{"compound": "ZrSi₂", "space_group": "P6/mmm", "method": "DFT-PBEsol", "conventional cell volume (3 atoms) [Å³]": 48.85}
{"compound": "Rh₂Si₃Bi", "space_group": "P1", "method": "DFT (r2SCAN)", "unit cell volume [Å³]": 1295, "number of atoms in the cell": 72}